| Formula | Symmetry | System | Method | Remark | Result |
|---|---|---|---|---|---|
| half-Heusler CoHfSb | No. 216 | substitutional oxygen on the antimony site, under the most favorable growth conditions for the defect | r2SCAN with HSE06 band edges | further charges may be stable | formation energy with Fermi level at valence band top (charge +1) 6.29 eV; formation energy with Fermi level at valence band top (charge 0) 6.08 eV; formation energy with Fermi level at valence band top (charge -1) 6.76 eV; formation energy with Fermi level at valence band top (charge -2) 7.75 eV; formation energy with Fermi level at valence band top (charge -3) 8.95 eV |
| C16H28Cl2F6P2Pd | P-1 | - | r2SCAN+rVV10 | - | electron density of states mass 12 m_e; effective density of conduction states at 300 K 1.1e+21 per cm³; distance to the next conduction band 1.41 eV; hole density of states mass 21 m_e; effective density of valence states at 300 K 2.4e+21 per cm³; distance to the next valence band 0.17 eV |
| non-crystalline Al<sub>0.45</sub>Sr<sub>0.27</sub>Si<sub>0.23</sub>Ba<sub>0.05</sub>O<sub>0.853</sub>N<sub>0.401</sub> | - | - | r2SCAN+rVV10 | a learned potential made the glass | density 3.61 g/cm³ |
| SrIn2O4 | Cmcm | - | DFT (PBEsol) | - | highest zone-centre vibration of the computed cell 605.9 cm⁻¹ |
| RuNiNaF<sub>6</sub> | No. 12 | - | HSE06 hybrid DFT | - | sizes of the largest moments within atomic spheres (Ni) 1.76 μB; sizes of the largest moments within atomic spheres (Ru) 0.65 μB |
| Sn<sub>3</sub>HfS<sub>6</sub>Se<sub>2</sub> | No. 156 | - | TM | - | median energy of the optical transitions 4.941 eV |
| Cu<sub>6</sub>Y<sub>2</sub>La | No. 191 | - | r2SCAN meta-GGA | - | field gradient Vzz (Cu) 5.86 ×10²¹ V/m²; field gradient's asymmetry (Cu) 0.41; quadrupole coupling size (Cu) 31.2 MHz; highest NQR line (Cu) 16.0 MHz |
| LaB<sub>2</sub>C<sub>2</sub> | No. 127 | - | r2SCAN meta-GGA | - | width of the clear window above the lowest plasmon 0.00 eV; width of the hyperbolic range of photon energy 0.00 eV; chroma C* 7; lightness L* 56; redness a* 7; yellowness b* 0.0 |
| CrW | - | (001) surface slab, around 13 Å thick, {110} surface in the parent cubic setting, substitutional Mn on the outermost Cr sites | r2SCAN meta-GGA | doubtful | magnetic moment 0.21 μB/atom |
| NbAlSr<sub>2</sub>O<sub>6</sub> | No. 12 | with the lattice vectors of Sr<sub>2</sub>TiNbO<sub>6</sub> | HSE06+BSE | - | binding energy of the lowest direct exciton 0.800 eV; refractive index at 589 nm with excitons 2.204 |
| Ni<sub>3</sub>Mn<sub>3</sub>As<sub>2</sub>P | No. 189 | - | r2SCAN meta-GGA | - | states at the Fermi level per eV per atom of its element (Mn 3d) 0.34; states at the Fermi level per eV per atom of its element (Ni 3d) 0.43; states at the Fermi level per eV per atom of its element (As 4s) 0.026; states at the Fermi level per eV per atom of its element (As 4p) 0.21; states at the Fermi level per eV per atom of its element (P 3p) 0.24 |
| non-crystalline Ga<sub>6</sub>As<sub>36</sub>Te<sub>58</sub> | - | - | r2SCAN+rVV10 | a learned potential made the glass; this method failed its lab check; its conductivities tend to be low | Allen-Feldman thermal conductivity at 300 K 0.139 W/(m K); thermal diffusivity at 300 K 0.113 mm²/s |
| TaFe2Ni9 | P4/mmm | - | r2SCAN meta-GGA | - | states at the Fermi level 0.49 per eV per atom |
| CdGeAsP | No. 24 | hydrogen interstitial defect, under the most favorable growth conditions for the defect | r2SCAN with HSE06 band edges | - | formation energy with Fermi level at valence band top (charge +1) 0.69 eV; formation energy with Fermi level at valence band top (charge 0) 1.73 eV; formation energy with Fermi level at valence band top (charge -1) 2.86 eV |
| C18H14MnN8O4 | P-1 | - | r2SCAN+rVV10 | - | field gradient Vzz (Mn) 0.40 ×10²¹ V/m²; field gradient's asymmetry (Mn) 0.95; quadrupole coupling size (Mn) 3.23 MHz; highest NQR line (Mn) 0.861 MHz |
| TlBr<sub>2</sub>Cl | No. 52 | - | r2SCAN + spin-orbit coupling | - | valence spin splitting 0.00 meV; valence spin splitting coefficient α 0.00 eV Å; conduction spin splitting 0.00 meV; conduction spin splitting coefficient α 0.00 eV Å |